Formula & Symmetry & Theory & Result \\
\hline
ZnCdTe$_{2}$ & Cm & revPBE0 & unit cell volume 522.3 Å³; number of atoms in the cell 16 \\
BaPbS$_{2}$ & R$\bar{3}$m & PET-OMAD-S (machine-learned potential) & unit cell volume (hexagonal axes) 346.4 Å³; number of atoms in the cell 12 \\
CrRhPtPd & P4mm & GGA-PBEsol & unit cell volume 54.63 Å³; number of formula units Z 1 \\
LiSn & Pm$\bar{3}$m & r²SCAN+rVV10 & unit cell volume 39.54 Å³; number of atoms in the cell 2; volume per atom 19.77 Å³ \\
AlTi3O6 & P2/c & r²SCAN & unit cell volume (40 atoms) 395.6 Å³; volume per atom 9.890 Å³ \\
BaMg$_{2}$O$_{3}$ & Immm & GGA-PBEsol & unit cell volume (12 atoms) 157.2 Å³ \\
ZrPdAgSn & F$\bar{4}$3m & HSE12s & unit cell volume 297.4 Å³; number of atoms in the cell 16 \\
Y6CrSb2 & P-62m & r²SCAN+rVV10 & unit cell volume 252.7 Å³; number of formula units Z 1 \\
GaAl$_{3}$Sb$_{4}$ & P$\bar{4}$m2 & LDA & unit cell volume (8 atoms) 228.4 Å³ \\
perovskite KZnF3 & Pm-3m & PBE+D3 & unit cell volume 70.48 Å³; number of atoms in the cell 5 \\
Ba$_{2}$RhAuN & P4/mmm & HSE & unit cell volume 124.7 Å³; number of formula units Z 1; volume per atom 24.95 Å³ \\
zinc(II) oxide & F$\bar{4}$3m & r²SCAN+D3(BJ) & unit cell volume 93.44 Å³; number of formula units Z 4 \\
Ca3MgS4 & Pm-3m & PET-OMAD-S (machine-learned potential) & unit cell volume 169.8 Å³; number of atoms in the cell 8 \\
SnPbZrTiO$_{6}$ & Imm2 & PET-OMAD-S (machine-learned potential) & unit cell volume (Z = 2) 266.3 Å³ \\
Pb$_{3}$Fe$_{2}$O$_{4}$Cl$_{2}$ & I4/mmm & r²SCAN & unit cell volume 370.0 Å³; number of formula units Z 2 \\
Na$_{2}$PdC$_{2}$ & P$\bar{3}$m1 & r²SCAN & unit cell volume (5 atoms) 89.55 Å³; volume per atom 17.91 Å³ \\
Sr$_{2}$CoGe & R3m & PBEsol+SOC & unit cell volume (hexagonal axes, Z = 3) 357.0 Å³ \\
AlIn$_{3}$N$_{2}$As$_{2}$ & Pm & GGA-PBEsol & unit cell volume (8 atoms) 151.2 Å³ \\
MgGe2ZnO4 & Cmmm & MACE-MPA-0 (machine-learned potential) & unit cell volume 198.3 Å³; number of atoms in the cell 16 \\
BaZnS$_{2}$O$_{8}$ & R$\bar{3}$ & r²SCAN & unit cell volume (hexagonal axes, Z = 3) 456.3 Å³; volume per atom 12.68 Å³ \\
AlGaSb$_{2}$ & P3m1 & SCAN & unit cell volume (4 atoms) 116.1 Å³ \\
cubic perovskite strontium ferrate(IV) & Pm$\bar{3}$m & r²SCAN+rVV10 & unit cell volume 55.52 Å³; number of formula units Z 1 \\
LaWO$_{4}$ & C2/c & GGA-PBEsol & unit cell volume (Z = 4) 321.0 Å³ \\
Be$_{4}$MnO$_{5}$ & P2$_{1}$ & r²SCAN+U & unit cell volume 311.2 Å³; number of formula units Z 4; volume per atom 7.780 Å³ \\